Computed values

| crystal | space group | method | remark | result |
|---|---|---|---|---|
| ScMnNi2 | P4/mmm | optPBE-vdW | - | unit cell volume 55.64 Å³; number of formula units Z 1 |
| LaInO | P4/nmm | rMS-RPBEl | - | unit cell volume (6 atoms) 144.6 Å³ |
| Er2TeSe | R-3m | r²SCAN+rVV10 | - | unit cell volume (hexagonal axes) 301.9 Å³; number of formula units Z 3 |
| GdZn3P3 | P6_3/mmc | r²SCAN+rVV10 | - | unit cell volume (Z = 2) 269.6 Å³ |
| Mn3FeB4 | Pm | HSE06 | doubtful | unit cell volume (Z = 1) 71.63 Å³ |
| In3GaTe4 | Pm | PET-MAD-S 1.6+D3(BJ) (machine-learned potential) | - | unit cell volume 271.1 Å³; number of formula units Z 1 |
| Fe2CoNiGe8 | Immm | r2SCAN | - | unit cell volume (24 atoms) 401.9 Å³ |
| LiLuO2 | Pnma | r2SCAN | - | unit cell volume 188.6 Å³; number of atoms in the cell 16 |